Simulation summary

Formula; Space group; System; Theory; Result; experiment
monoclinic SrMg2Ga2N4; Cm; -; r2SCAN meta-GGA; "C44 68.7 GPa; C55 95.3 GPa; C66 71.3 GPa; C15 -6.7 GPa; C25 -0.1 GPa; C35 2.2 GPa"; -
orthorhombic Pr3MoO7; P2_12_12_1; -; r2SCAN+U; "me*[010] 2.7 mₑ; electron effective mass along a 33 mₑ"; -
monoclinic HfF4; C2/c; -; Meep, on r2SCAN with the gap of HSE06; "WGP extinction ratio at 193 nm 0.1 dB; optical transmission through the wire-grid polarizer (WGP) at 193 nm 97 %"; -
La5NiRe3O16; P-1; -; r2SCAN+U; Ni atomic magnetic moment μ(Ni) 1.69 μB; -
orthorhombic LaCuZr2N4; Cmcm; (001) facet, terminated by a half layer of LaCuN, with N beneath; r2SCAN meta-GGA; surface energy γ 1.48 J/m²; -
triclinic C28H22Cl4O4; P-1; -; r2SCAN+rVV10; E_form -0.17 eV/atom; -
orthorhombic La3Ag2Au; Cmmm; -; r2SCAN meta-GGA; E_form -0.46 eV/atom; -
hexagonal LiInGe2; P6_3/mmc; -; r2SCAN meta-GGA; cell volume per atom 21.7 Å³ per atom; -
NbRuIr2; P4/mmm; -; SCAN; "density of electronic states g(E) within roughly 0.2 eV on either side of the Fermi level 0.615 states/eV per atom; average electron speed at the Fermi level 5.377 10⁵ m/s"; -
hexagonal Cs3Cr2Br9; P6_3/mmc; -; HSE06 hybrid DFT; max abs(m) in Cr atomic spheres 2.89 μB; -
hexagonal Mg6PtBi2; P-62m; -; r2SCAN meta-GGA; DOS at EF 0.45 per eV per atom; -
LiAg2MnCl6; P1; -; r2SCAN+U; Mn atomic magnetic moment μ(Mn) 4.40 μB; -
ScNi2(111) (Fd-3m) with a PtCoO2(0001) (R-3m) overlayer; -; -; r2SCAN+rVV10; "separation work 6.77 J/m²; shortest nearest-neighbor distance across the interface 2.56 Å; work function of the film minus that of the substrate 1.55 eV"; -
NaIrS2; P3m1; -; DFT (PBEsol); electron effective mass m* 0.36 mₑ; -
scheelite-type PbWO4; I41/a; -; r2SCANh, of the electrons alone, at long wavelengths; "refractive index anisotropy (Δn) 0.056; refractive index n 2.095"; size of the birefringence 0.08 (stolzite, at 589 nm), refractive index 2.269 (stolzite, at 589 nm)
orthorhombic Ag2S3; Fdd2; Ag 3d5/2 core level; HSE06 hybrid DFT; binding energy relative to the valence band maximum 366.18 eV; -
orthorhombic LaNbPt2Sn2; Pmn2_1; -; r2SCAN meta-GGA; cell volume per atom 23.5 Å³ per atom; -
Al4PAs3; Pmm2; -4.5% uniaxial strain along [001]; evGW@r2SCAN; calculated energy band gap 1.88 eV; -
tetragonal Pd5SnSe2; I4/mmm; sheet, 2-layer stack; r2SCAN+D3(BJ); cleavage energy 0.68 J/m²; -
rhombohedral Pd4Zn3In; R-3m; -; r2SCAN meta-GGA; calculated energy band gap 0.00 eV; -
tetragonal ErOs2Si2; I4/mmm; -; r2SCAN meta-GGA; (ρλ)_max (worst transport axis) 13.7 ×10⁻¹⁶ Ω m²; -
rhombohedral Na6AmO6; R-3; -; r2SCAN meta-GGA; "energy above hull (E_hull) 0.0 meV atom⁻¹; cohesive energy (E_coh) 3.86 eV/atom; density ρ 4.43 g/cm^3; ΔHf (incl. SOC) -1.943 eV/atom"; -
tetragonal Ga2TeS2; I4_1md; -; r2SCAN+rVV10; "root-mean-square displacement of gallium along the c axis at 298 K 0.107 Å; Ga RMS displacement ⊥ c at 298 K 0.108 Å; root-mean-square displacement of tellurium along the c axis at 298 K 0.113 Å; Te RMS displacement ⊥ c at 298 K 0.140 Å; root-mean-square displacement of sulfur along the c axis at 298 K 0.103 Å; S RMS displacement ⊥ c at 298 K 0.105 Å"; -
orthorhombic WO3; P2_12_12_1; (021) facet, on: cation; r2SCAN+U; "H2O adsorption energy at a metal or metalloid cation site -1.31 eV; NH3 adsorption energy at a metal or metalloid cation site -1.71 eV; relative energy of adsorption ΔEad(H2O) − ΔEad(NH3) at a surface metal or metalloid ion 0.39 eV"; -
tetragonal CoRu3Ga4; P4/mmm; -; r2SCAN meta-GGA; net spin moment 0.00 μ_B/atom; -
Sr2TiO4(001) (I4/mmm) with an YMg(100) (Pm-3m) overlayer; -; -; r2SCAN+rVV10; "shortest nearest-neighbor distance across the interface 2.16 Å; interfacial dipole 1.76 eV"; -
tetragonal Cd3SnSe4; I-42m; uniaxially strained by +2% along [100]; DFT (PBEsol); cell volume per atom 30.3 Å³ per atom; -
rhombohedral MgMoO4; R-3c; -; r2SCAN meta-GGA; E_form -2.48 eV/atom; MgMoO4 (C2/m): formation enthalpy -329.9 kcal/mol (298 K)
MoCrB4; R-3m; j: 0.6, double counting: fixed, bands: r2scan, kelvin: 600; r2SCAN+DMFT at 600 K with J = 0.6 eV and a fixed double counting, paramagnetic; "DMFT spectral gap in the paramagnetic state 0.0 eV; maximum persistent local moment μ_loc (one Cartesian component, paramagnetic DMFT) 0.82 μB; largest instantaneous local magnetic moment along one axis from DMFT 2.04 μB"; -
orthorhombic CeP5O14; Pmna; -; r2SCAN+U; "width of the fully spin-polarized energy window below the VBM 2.91 eV; spin splitting between the conduction band edges 0.87 eV"; -
trigonal Th2AsI2; P-3m1; -; r2SCAN+rVV10; DOS at EF 0.44 per eV per atom; -
FeNi5; Cmmm; -; HSE06 hybrid DFT; calculated energy band gap 0.00 eV; -